First-principles data

Task: estimate the DFT-r2SCAN result for Na2YSbO (space group P4/mmm).
Answer: unit cell volume 98.55 Å³ and number of atoms in the cell 5

Task: estimate the MACE-MPA-0+D3(BJ) (machine-learned potential) result for V2Mo2O11 (space group R-3m).
Answer: unit cell volume (hexagonal axes) 688.4 Å³, number of formula units Z 3 and volume per atom 15.30 Å³

Q: What does PET-OMAD-S (machine-learned potential) give for Cd3NSb (space group Pmmm)?
A: The unit cell volume (Z = 1) is 104.1 Å³.

Q: What does DFT-r2SCAN give for magnesium nitride chloride (space group R-3m)?
A: The unit cell volume (hexagonal axes, 12 atoms) is 192.0 Å³ and the volume per atom is 16.00 Å³.

Task: estimate the DFT-r2SCAN result for ScGaAl2N4 (space group P3m1).
Answer: unit cell volume 92.96 Å³ and number of formula units Z 1

Task: estimate the DFT-r2SCAN result for LaIr2Ge2 (space group I4/mmm).
Answer: unit cell volume 187.3 Å³, number of formula units Z 2 and volume per atom 18.73 Å³

Task: estimate the DFT-r2SCAN result for BeAg2PbS4 (space group I-4).
Answer: unit cell volume 350.9 Å³ and number of formula units Z 2

Q: What does OFR2 give for YHf2N3 (space group I4/mmm)?
A: The unit cell volume (Z = 2) is 146.8 Å³ and the volume per atom is 12.23 Å³.

Q: What does r2SCAN+rVV10 give for Li4Zn2GaVS8 (space group C2)?
A: The unit cell volume is 638.1 Å³ and the number of formula units Z is 2.

Task: estimate the rVV10 result for GeClBr (space group C2/m) (remark: doubtful: it relaxed to a cell whose proportions differ from the given one's by over 8%).
Answer: unit cell volume 340.5 Å³ and number of atoms in the cell 12

Q: What does DFT-PBE give for MgZnHfSe4 (space group C2/m)?
A: The unit cell volume is 677.3 Å³ and the number of formula units Z is 4.

Task: estimate the DFT-PBEsol result for copper zinc tin sulfide (space group Aem2).
Answer: unit cell volume 628.5 Å³ and number of formula units Z 4

Q: What does DFT-r2SCAN give for ThZrMn18Co20 (space group I4/m)?
A: The unit cell volume (Z = 2) is 976.8 Å³.

Q: What does PET-MAD-S 1.6 (machine-learned potential) give for bismuth indate (space group R3c)?
A: The unit cell volume (hexagonal axes) is 432.4 Å³ and the number of atoms in the cell is 30.

Task: estimate the non-SCC DFTB (tight binding) result for 2H-silicon carbide (space group P6_3mc).
Answer: unit cell volume 42.23 Å³, number of atoms in the cell 4 and volume per atom 10.56 Å³

Task: estimate the DFT-PBEsol result for Li2AlGaTe2Se2 (space group P1).
Answer: unit cell volume 417.8 Å³, number of formula units Z 2 and volume per atom 26.11 Å³

Q: What does DFT-r2SCAN give for Sr2InGaO5 (space group Pnma)?
A: The unit cell volume (Z = 4) is 525.6 Å³.

Q: What does DFT-r2SCAN give for Hf3Sc3Ru4Ga2 (space group I4/mmm)?
A: The unit cell volume is 412.3 Å³, the number of formula units Z is 2 and the volume per atom is 17.18 Å³.

Q: What does MACE-MPA-0 (machine-learned potential) give for Sr3Ga3Ge2NbO14 (space group P321)?
A: The unit cell volume (23 atoms) is 325.0 Å³.

Task: estimate the PET-OMat-S (machine-learned potential) result for delafossite PdCoO2 (space group R-3m).
Answer: unit cell volume (hexagonal axes, 12 atoms) 126.1 Å³

Q: What does DFT (LDA) give for CaZn2GaSi (space group I-4m2)?
A: The unit cell volume is 172.2 Å³ and the number of formula units Z is 2.

Task: estimate the DFT-r2SCAN result for LiNiRhGe (space group F-43m).
Answer: unit cell volume 190.4 Å³ and number of atoms in the cell 16

Q: What does r2SCAN+U give for Ra2UTiO6 (space group I4/mmm)?
A: The unit cell volume is 310.0 Å³, the number of atoms in the cell is 20 and the volume per atom is 15.50 Å³.

Task: estimate the DFT-PBE result for RhPtPb4 (space group Cmme).
Answer: unit cell volume 570.0 Å³, number of formula units Z 4 and volume per atom 23.75 Å³